First-principles data

Compound  Space group  Functional  Remark  Result
B4SbP3  P-43m  DFT (PBE)  -  volume of the conventional unit cell (8 atoms) 105.9 Å³
Ru2Te2Y5  Cmce, #64  r2SCAN+rVV10  -  conventional cell volume (36 atoms) 929.9 Å³; volume per atom 25.83 Å³
BiFe2O8Sb  Immm, #71  r2SCAN+rVV10  not the ground state  unit cell volume 275.9 Å³; number of formula units Z 2
α-Li3N  -  revPBE  -  unit cell volume 45.72 Å³; number of formula units Z 1; volume per atom 11.43 Å³
CHf2N  Pmm2, #25  PET-OMat-S (machine-learned potential)  -  unit cell volume (16 atoms) 193.7 Å³
CH5MnO4P  Pnma, #62  r2SCAN+rVV10  -  conventional cell volume (48 atoms) 472.8 Å³
S2V  P42/mnm, #136  DFT (PBEsol)  -  unit cell volume (Z = 2) 100.1 Å³
PbMgLa2O5  Immm  MACE-MPA-0 (machine-learned potential)  -  unit cell volume 277.6 Å³; number of formula units Z 2; volume per atom 15.42 Å³
Pa2RaS5  I4/mcm, #140  r2SCAN+rVV10  -  unit cell volume 793.3 Å³; number of atoms in the cell 32
BrNTh  P4/nmm, #129  r2SCAN+D4  -  volume of the conventional unit cell (Z = 2) 128.8 Å³; volume per atom 21.46 Å³
ordered Ge0.75Si0.25O2  C2/m, #12  rigid-ion Morse (force field)  -  unit cell volume 438.9 Å³; number of atoms in the cell 48
monoclinic Cu6Sn5  -  r2SCAN+rVV10  -  unit cell volume 765.6 Å³; number of formula units Z 4
Ta2WMoP4  Pmm2  DFT (PBEsol)  -  unit-cell volume 118.6 Å³; number of formula units Z 1
AlFeSn  I4mm, #107  SOGGA11  -  cell volume V 98.89 Å³; number of atoms in the cell 6
CrHg2O4  I4/mmm, #139  DFT (PBE)  -  unit cell volume 183.3 Å³; number of formula units Z 2
Fe2S2SeTe  Pm, #6  PET-OMat-S (machine-learned potential)  -  unit cell volume 99.98 Å³; number of formula units Z 1
Ag2LaY3  P4/mmm, #123  DFT (PBEsol)  -  unit cell volume 157.5 Å³; number of formula units Z 1
GaP  P63/mmc, #194  rev-vdW-DF2  -  unit cell volume (Z = 2) 98.88 Å³
CoF4  P21/c, #14  r2SCAN+U  -  unit cell volume (10 atoms) 122.8 Å³
BiRh4Sb3Zr4  P-43m, #215  DFT-LDA  -  volume of the unit cell 245.4 Å³; number of atoms in the cell 12
Bi2HfNiO6  R3, #146  DFT (PBEsol)  -  unit cell volume (hexagonal axes) 391.4 Å³; number of atoms in the cell 30
FeHf4Zn  P4/mmm, #123  DFT (PBEsol)  -  unit cell volume 107.7 Å³; number of atoms in the cell 6
olivine-type GdGeNaO4  -  r2SCAN meta-GGA  -  unit-cell volume (28 atoms) 398.4 Å³
LaOsTc3Th  C2/m, #12  DFT (PBE)  -  cell volume V 468.2 Å³; number of formula units Z 4
Ge2NiTa3Zr3  P-62m, #189  r2SCAN meta-GGA  -  conventional cell volume 161.2 Å³; number of formula units Z 1
Pb2TiVO6  I4mm  r2SCAN+rVV10  -  volume of the unit cell (20 atoms) 257.8 Å³; volume per atom 12.89 Å³
Be2O4Si  Pc, #7  r2SCAN meta-GGA  -  unit-cell volume 121.7 Å³; number of formula units Z 2; volume per atom 8.690 Å³
Cl4Na2Sn  Cmmm, #65  DFT-LDA  -  cell volume V (Z = 2) 340.8 Å³
PtTa2  P4/nmm, #129  r2SCAN meta-GGA  -  unit cell volume (Z = 2) 102.9 Å³
WPt2Ni  I-4m2  DFT (PBEsol)  -  conventional cell volume 111.6 Å³; number of formula units Z 2
CY3  C2/m, #12  optB86b-vdW  -  volume of the unit cell (16 atoms) 398.2 Å³
Cu2LaPt3  P6/mmm, #191  r2SCAN+rVV10  -  unit cell volume (6 atoms) 102.7 Å³